First-principles data

Calculations on PtNi2In4 (R-3m) (uniaxial [0001] strain of -1.5%) with PBEsol+DMFT yield a highest long-lived on-site d-electron moment in the paramagnetic (PM) phase of 0.062 μB, a max. d-shell μ_inst of 0.964 μB and a mass enhancement factor of 1.169.
With r²SCAN, we obtain for TmCu2Ge2 (I4/mmm) a magnitude of e²qQ/h at the Ge site of 24.3 MHz and a frequency of the uppermost Ge NQR line of 4.05 MHz.
With r²SCAN, we obtain for ScPd6In5 (Cmmm) a mean Bader charge on scandium atoms of 1.65 e, a mean Bader charge on palladium atoms of -0.73 e and a mean Bader charge on indium atoms of 0.55 e.
Calculations on the Cs16Hg7SnI8Br24(22-1) surface (Cm) with r²SCAN yield a specific surface energy of 0.09 J m⁻².
With LDA, we obtain for Co3GaAl3 (R-3m) a DOS within ~0.4 eV of EF of 0.556 states/eV per atom, a spin polarization P close to the Fermi level of 4.99 % and a maximum site-projected spin moment of 0.229 μB.
With r²SCAN, we obtain for sulfoapatite Ba10(PO4)6S a mean Bader basin volume V_Bader of Ba of 24.7 Å^3, a mean Bader basin volume V_Bader of P of 2.8 Å^3, a mean Bader basin volume V_Bader of O of 16.5 Å^3 and a mean Bader basin volume V_Bader of S of 34.2 Å^3.
Calculations on Ag2ZnF4 (I-4) with r²SCAN yield a wavenumber of the lowest-lying optical phonon at the Brillouin zone centre (negative if imaginary) of -25.95 cm⁻¹, a direction-averaged optical dielectric constant of 2.267 and a long-wavelength index of refraction (isotropic average) of 1.506.
With r²SCAN+rVV10, we obtain for KLaMgBr6 (P-31c) a barycentre of the filled part of the Br 4p band referenced to the valence band edge Ev of -0.99 eV.
With r²SCAN+rVV10, we obtain for C4H9N9O5 (P-1) a band gap pressure coefficient of -153 meV/GPa, a calculated volumetric deformation potential of the energy gap of 2.99 eV, a calculated hydrostatic deformation potential of the lowest direct gap (dE/d ln V) of 3.03 eV and a bulk modulus of 19.5 GPa.
Calculations on CePa4O10 (I4/mmm) with r²SCAN yield a calculated energy gap including spin-orbit interaction of 0.00 eV.
With r²SCAN, we obtain for ZrCoIn5 (P4/mmm) a volume of 20.8 A^3/atom.
Calculations on NaSrMg2F7 (Imma) with r²SCAN yield a ΔHf of -3.78 eV/atom.
In experiments on Bi2S3 (bismuthinite, Pnma), the density is 6.78 g/cm³. Calculations on Bi2S3 (bismuth sulfide) (C2/m) with r²SCAN+rVV10 (remark: elastically unstable) yield a density of 6.33 g/cm^3.
Calculations on RbLa2Br7 (Cmmm) with r²SCAN+rVV10 yield a ΔHf of -2.16 eV/atom.
Calculations on RbAgNpTe3 (Cmcm) with HSE06 yield a calculated minimum vertical gap between the valence and conduction bands of 1.42 eV.
With r²SCAN+rVV10, we obtain for Cd3MnS4 (P-43m) a volume of 24.1 A^3/atom.